Calculated properties

C$_{12}$H$_{10}$CoN$_{2}$O$_{6}$ in No. 15 by r2SCAN+rVV10 → bulk over shear modulus 2.00, longitudinal sound speed 4.77 km/s, transverse sound speed 2.61 km/s, mean sound speed 2.91 km/s, Debye temperature 419 K, minimum lattice thermal conductivity 1.3 W/(m K)
Ge6 Rh4 Sr1 in No. 121 by r2SCAN (remark: metallic, and in good metals electrons carry most of the heat) → bulk over shear modulus 2.24, longitudinal sound speed 5.19 km/s, transverse sound speed 2.75 km/s, mean sound speed 3.07 km/s, Debye temperature 350 K, minimum lattice thermal conductivity 0.87 W/(m K)
K1 Sb2 in No. 12 by r2SCAN+rVV10 → bulk over shear modulus 1.75, longitudinal sound speed 2.93 km/s, transverse sound speed 1.67 km/s, mean sound speed 1.86 km/s, Debye temperature 169 K, minimum lattice thermal conductivity 0.33 W/(m K)
Mo2 Nb1 S2 Se4 in No. 160 by r2SCAN+rVV10 (remark: metallic, and in good metals electrons carry most of the heat) → bulk over shear modulus 1.68, longitudinal sound speed 3.92 km/s, transverse sound speed 2.26 km/s, mean sound speed 2.51 km/s, Debye temperature 273 K, minimum lattice thermal conductivity 0.63 W/(m K)
As4 Mn1 Rh3 Sr2 in No. 115 by r2SCAN (remark: metallic, and in good metals electrons carry most of the heat) → bulk over shear modulus 2.66, longitudinal sound speed 4.56 km/s, transverse sound speed 2.28 km/s, mean sound speed 2.56 km/s, Debye temperature 284 K, minimum lattice thermal conductivity 0.71 W/(m K)
Al4 Au3 Cu1 La2 in No. 115 by r2SCAN (remark: metallic, and in good metals electrons carry most of the heat) → bulk over shear modulus 2.67, longitudinal sound speed 4.22 km/s, transverse sound speed 2.11 km/s, mean sound speed 2.37 km/s, Debye temperature 258 K, minimum lattice thermal conductivity 0.63 W/(m K)
Ag1 Mn2 Pd6 in No. 12 by r2SCAN (remark: metallic, and in good metals electrons carry most of the heat) → bulk over shear modulus 2.87, longitudinal sound speed 4.64 km/s, transverse sound speed 2.26 km/s, mean sound speed 2.54 km/s, Debye temperature 306 K, minimum lattice thermal conductivity 0.83 W/(m K)
Al5 Pd2 Sr1 in No. 71 by r2SCAN (remark: metallic, and in good metals electrons carry most of the heat) → bulk over shear modulus 1.74, longitudinal sound speed 5.56 km/s, transverse sound speed 3.17 km/s, mean sound speed 3.52 km/s, Debye temperature 394 K, minimum lattice thermal conductivity 0.93 W/(m K)